First-principles data

| formula | symmetry | functional | result |
|---|---|---|---|
| Ru3PtNi8 | C2/m, No. 12 | MACE-MPA-0 (machine-learned potential) | volume of the conventional unit cell (24 atoms) 293.5 Å³ |
| YPd3 | I4/mmm, No. 139 | DFT (r2SCAN) | volume of the conventional unit cell 276.2 Å³; number of atoms in the cell 16 |
| PbMn2GeO6 | P4mm, No. 99 | rev-vdW-DF2 | volume of the conventional unit cell (Z = 1) 118.2 Å³; volume per atom 11.82 Å³ |
| VPtS4 | C2/m | PBE+D3(BJ) | volume of the conventional unit cell (Z = 2) 207.8 Å³; volume per atom 17.31 Å³ |
| ordered Hf1.5Zr0.5N2O | Amm2, No. 38 | MACE-MPA-0 (machine-learned potential) | volume of the conventional unit cell 353.4 Å³; number of atoms in the cell 20; volume per atom 17.67 Å³ |
| TlLaO3 | P6_3cm, No. 185 | DFT (r2SCAN) | volume of the conventional unit cell 497.7 Å³; number of atoms in the cell 30 |
| ordered CaGe0.25Si0.75 | Pmm2, No. 25 | DFT (r2SCAN) | volume of the conventional unit cell (8 atoms) 191.4 Å³ |
| Hf4GaGeSi2 | P-6m2 | hybrid DFT (HSE06) | volume of the conventional unit cell (Z = 1) 158.7 Å³; volume per atom 19.83 Å³ |
| Sr2Zn5Si3 | P4mm, No. 99 | DFT (r2SCAN) | volume of the conventional unit cell (10 atoms) 190.8 Å³ |
| HfTiCo2W2 | Imm2, No. 44 | PET-OMat-S (machine-learned potential) | volume of the conventional unit cell 184.7 Å³; number of formula units Z 2 |
| ZnSb2O3Cl2 | Pnma | r2SCAN+rVV10 | volume of the conventional unit cell (Z = 4) 606.4 Å³; volume per atom 18.95 Å³ |
| Sn5SSe2Te2 | R3m | PET-OMAD-S (machine-learned potential) | volume of the conventional unit cell (hexagonal axes) 824.3 Å³; number of formula units Z 3 |